DFT results

optPBE-vdW predicts that C<sub>4</sub>Cr<sub>2</sub>SiTi (space group P3m1) has a volume of the unit cell of 89.14 Å³ and a number of formula units Z of 1.
DFT-r2SCAN gives CaHgPb<sub>6</sub> (space group Fm-3m) a volume of the unit cell of 950.4 Å³ and a number of formula units Z of 4.
DFT-PBEsol gives cubic tripotassium bismuthide a volume of the unit cell (16 atoms) of 625.1 Å³.
DFT-PBEsol gives ordered TiSi<sub>0.5</sub>Ge<sub>0.5</sub> (space group P-6m2) a volume of the unit cell (4 atoms) of 67.64 Å³ and a volume per atom of 16.91 Å³.
r2SCAN+rVV10 predicts that LiNi<sub>2</sub>Y<sub>2</sub> (space group P4/mbm) has a volume of the unit cell (Z = 2) of 195.6 Å³.
DFT-r2SCAN predicts that Pt<sub>5</sub>Sn<sub>2</sub> (space group P4/mmm) has a volume of the unit cell (Z = 1) of 122.9 Å³.
DFT-PBEsol gives CsKNb<sub>2</sub>O<sub>6</sub> (space group P4/mmm) a volume of the unit cell of 132.2 Å³ and a number of formula units Z of 1.
r2SCAN+U+rVV10 predicts that CrF<sub>2</sub>I<sub>2</sub> (space group Cmmm) has a volume of the unit cell (10 atoms) of 235.4 Å³.
DFT-PBEsol gives HgPd<sub>2</sub>Sc (space group Fm-3m) a volume of the unit cell of 273.5 Å³ and a number of atoms in the cell of 16.
DFT-r2SCAN gives Mn13Pt6Sb13 (space group R3) a volume of the unit cell (hexagonal axes, Z = 3) of 2068 Å³.
DFT-r2SCAN gives Al<sub>2</sub>Ti<sub>3</sub> (space group R-3m) a volume of the unit cell (hexagonal axes) of 247.5 Å³, a number of atoms in the cell of 15 and a volume per atom of 16.50 Å³.
DFT-HSE06 predicts that Sr2BeP2 (space group Cmc21) has a volume of the unit cell (20 atoms) of 493.2 Å³ and a volume per atom of 24.66 Å³.
DFT-HSE06 gives MgPd<sub>5</sub> (space group P-62m) a volume of the unit cell of 91.16 Å³ and a number of atoms in the cell of 6.
DFT-PBEsol gives PS<sub>4</sub>Sc<sub>4</sub> (space group I4/m) a volume of the unit cell (18 atoms) of 343.0 Å³.
r2SCAN+U gives 2H-BaNiO3 (space group P63/mmc) a volume of the unit cell of 132.1 Å³ and a number of formula units Z of 2.
r2SCAN+D3(BJ) predicts that AsCdPSi (space group I2<sub>1</sub>2<sub>1</sub>2<sub>1</sub>) has a volume of the unit cell of 355.1 Å³ and a number of atoms in the cell of 16.
PET-MAD-S 1.6+D3(BJ) (machine-learned potential) gives SrV2O6 (space group Fm-3m) a volume of the unit cell (36 atoms) of 413.5 Å³ and a volume per atom of 11.48 Å³.
DFT-PBEsol predicts that AlMnNb (space group P6<sub>3</sub>/mmc) has a volume of the unit cell (6 atoms) of 87.97 Å³.
DFT-PBE gives Na3ScF6 (space group P21/c) a volume of the unit cell of 275.9 Å³ and a number of formula units Z of 2.
r2SCAN+rVV10 predicts that AgAu<sub>2</sub>TaTe<sub>4</sub> (space group P-42c) has a volume of the unit cell of 488.5 Å³ and a number of formula units Z of 2.
PBE+U predicts that B<sub>2</sub>Fe<sub>8</sub>GdTm (space group P6/mmm) has a volume of the unit cell of 155.8 Å³ and a number of atoms in the cell of 12.
GFN1-xTB (tight binding) predicts that wurtzite aluminium arsenide has a volume of the unit cell of 86.76 Å³ and a number of formula units Z of 2.
DFT-r2SCAN predicts that Gd3RbK2S6 (space group C2/m) has a volume of the unit cell (Z = 2) of 649.7 Å³.
DFT (LDA) predicts that Pb<sub>3</sub>STe<sub>3</sub>Zn (space group R3m) has a volume of the unit cell (hexagonal axes) of 808.1 Å³, a number of formula units Z of 3 and a volume per atom of 33.67 Å³.